DFT results

Compound	Space group	Method	Result
Nd2Rh2In	P4/mbm	r²SCAN	mean atoms-in-molecules (AIM) basin volume for Nd 19.7 Å^3; mean atoms-in-molecules (AIM) basin volume for Rh 23.8 Å^3; mean atoms-in-molecules (AIM) basin volume for In 26.0 Å^3
S₂O₆I₂F₂	P2₁2₁2₁	r2SCAN+rVV10	mean atoms-in-molecules (AIM) basin volume for S 3.8 Å^3; mean atoms-in-molecules (AIM) basin volume for I 35.5 Å^3; mean atoms-in-molecules (AIM) basin volume for O 16.8 Å^3; mean atoms-in-molecules (AIM) basin volume for F 15.9 Å^3
BaPt₂CuZn₄	R3̄m	r²SCAN	mean atoms-in-molecules (AIM) basin volume for Ba 29.1 Å^3; mean atoms-in-molecules (AIM) basin volume for Pt 24.6 Å^3; mean atoms-in-molecules (AIM) basin volume for Cu 11.9 Å^3; mean atoms-in-molecules (AIM) basin volume for Zn 14.5 Å^3
YMg₂CBi	P4/mmm	r²SCAN	mean atoms-in-molecules (AIM) basin volume for Y 15.4 Å^3; mean atoms-in-molecules (AIM) basin volume for Mg 6.7 Å^3; mean atoms-in-molecules (AIM) basin volume for C 25.9 Å^3; mean atoms-in-molecules (AIM) basin volume for Bi 46.2 Å^3
LiCu(SO₄)(OH)	P2₁/m	r2SCAN+U	mean atoms-in-molecules (AIM) basin volume for Li 3.3 Å^3; mean atoms-in-molecules (AIM) basin volume for Cu 9.4 Å^3; mean atoms-in-molecules (AIM) basin volume for H 2.0 Å^3; mean atoms-in-molecules (AIM) basin volume for S 3.5 Å^3; mean atoms-in-molecules (AIM) basin volume for O 15.9 Å^3
Ta₂NbRu	P4/mmm	r²SCAN	mean atoms-in-molecules (AIM) basin volume for Ta 16.0 Å^3; mean atoms-in-molecules (AIM) basin volume for Nb 16.0 Å^3; mean atoms-in-molecules (AIM) basin volume for Ru 19.2 Å^3
RbHg₂F₈	P1̄	r²SCAN	mean atoms-in-molecules (AIM) basin volume for Rb 26.3 Å^3; mean atoms-in-molecules (AIM) basin volume for Hg 15.6 Å^3; mean atoms-in-molecules (AIM) basin volume for F 14.6 Å^3
Gd2Pd3PtSn2	P3m1	r²SCAN	mean atoms-in-molecules (AIM) basin volume for Gd 17.0 Å^3; mean atoms-in-molecules (AIM) basin volume for Pd 20.9 Å^3; mean atoms-in-molecules (AIM) basin volume for Pt 24.2 Å^3; mean atoms-in-molecules (AIM) basin volume for Sn 21.5 Å^3
CuAu₈Si₂	Immm	r²SCAN	mean atoms-in-molecules (AIM) basin volume for Cu 11.3 Å^3; mean atoms-in-molecules (AIM) basin volume for Au 19.9 Å^3; mean atoms-in-molecules (AIM) basin volume for Si 10.8 Å^3
Ba₄Ta₃VO₁₂	Im3̄m	r2SCAN+U	mean atoms-in-molecules (AIM) basin volume for Ba 21.2 Å^3; mean atoms-in-molecules (AIM) basin volume for Ta 9.4 Å^3; mean atoms-in-molecules (AIM) basin volume for V 9.3 Å^3; mean atoms-in-molecules (AIM) basin volume for O 12.6 Å^3
PbIn₂Br₈	C2/c	r2SCAN+rVV10	mean atoms-in-molecules (AIM) basin volume for Pb 26.3 Å^3; mean atoms-in-molecules (AIM) basin volume for In 18.3 Å^3; mean atoms-in-molecules (AIM) basin volume for Br 38.8 Å^3
La₃Y₂Ag₃	Immm	r²SCAN	mean atoms-in-molecules (AIM) basin volume for La 26.7 Å^3; mean atoms-in-molecules (AIM) basin volume for Y 26.2 Å^3; mean atoms-in-molecules (AIM) basin volume for Ag 32.5 Å^3
BaSr₂Al₂	Cmc2₁	r2SCAN+rVV10	mean atoms-in-molecules (AIM) basin volume for Ba 40.1 Å^3; mean atoms-in-molecules (AIM) basin volume for Sr 36.7 Å^3; mean atoms-in-molecules (AIM) basin volume for Al 43.7 Å^3
BaZnBi₃	Pmn2₁	r2SCAN+rVV10	mean atoms-in-molecules (AIM) basin volume for Ba 28.9 Å^3; mean atoms-in-molecules (AIM) basin volume for Zn 19.9 Å^3; mean atoms-in-molecules (AIM) basin volume for Bi 37.4 Å^3
RaSr₂P₂	P3̄m1	r2SCAN+rVV10	mean atoms-in-molecules (AIM) basin volume for Ra 34.8 Å^3; mean atoms-in-molecules (AIM) basin volume for Sr 22.4 Å^3; mean atoms-in-molecules (AIM) basin volume for P 48.1 Å^3
BaAl	P6₃/mmc	r2SCAN+rVV10	mean atoms-in-molecules (AIM) basin volume for Ba 51.8 Å^3; mean atoms-in-molecules (AIM) basin volume for Al 31.8 Å^3
Sr₂Pt₈Ge	Amm2	r²SCAN	mean atoms-in-molecules (AIM) basin volume for Sr 17.0 Å^3; mean atoms-in-molecules (AIM) basin volume for Pt 20.2 Å^3; mean atoms-in-molecules (AIM) basin volume for Ge 14.1 Å^3
Ba₂YNpO₆	C2/m	r2SCAN+U	mean atoms-in-molecules (AIM) basin volume for Ba 23.8 Å^3; mean atoms-in-molecules (AIM) basin volume for Y 12.2 Å^3; mean atoms-in-molecules (AIM) basin volume for Np 14.7 Å^3; mean atoms-in-molecules (AIM) basin volume for O 14.9 Å^3
Mo₂FeNi	P4/mmm	r²SCAN	mean atoms-in-molecules (AIM) basin volume for Mo 14.3 Å^3; mean atoms-in-molecules (AIM) basin volume for Fe 11.8 Å^3; mean atoms-in-molecules (AIM) basin volume for Ni 12.5 Å^3
Ni₃TiTe₄	P4̄3m	r²SCAN	mean atoms-in-molecules (AIM) basin volume for Ni 15.8 Å^3; mean atoms-in-molecules (AIM) basin volume for Ti 10.8 Å^3; mean atoms-in-molecules (AIM) basin volume for Te 32.2 Å^3
ZrTiMnIr	F4̄3m	r²SCAN	mean atoms-in-molecules (AIM) basin volume for Zr 12.4 Å^3; mean atoms-in-molecules (AIM) basin volume for Ti 9.8 Å^3; mean atoms-in-molecules (AIM) basin volume for Mn 15.2 Å^3; mean atoms-in-molecules (AIM) basin volume for Ir 24.6 Å^3
ZrFe4Ga	F-43m	r²SCAN	mean atoms-in-molecules (AIM) basin volume for Zr 13.6 Å^3; mean atoms-in-molecules (AIM) basin volume for Fe 13.3 Å^3; mean atoms-in-molecules (AIM) basin volume for Ga 15.6 Å^3
Ra₂GdAg₅S₆	C2/m	r²SCAN	mean atoms-in-molecules (AIM) basin volume for Ag 20.1 Å^3; mean atoms-in-molecules (AIM) basin volume for Ra 29.7 Å^3; mean atoms-in-molecules (AIM) basin volume for Gd 17.0 Å^3; mean atoms-in-molecules (AIM) basin volume for S 26.8 Å^3
La₂Pd₂GeP	P6̄m2	r²SCAN	mean atoms-in-molecules (AIM) basin volume for La 21.6 Å^3; mean atoms-in-molecules (AIM) basin volume for Pd 22.0 Å^3; mean atoms-in-molecules (AIM) basin volume for Ge 23.0 Å^3; mean atoms-in-molecules (AIM) basin volume for P 22.6 Å^3